Simulation summary

WRb (Pm-3m, no. 221) by PET-OMAD-S (machine-learned potential) (remark: doubtful: the cell and its end members may not have kept one structure) -> energy of mixing from Rb and W in the Im-3m structure 3583 meV/atom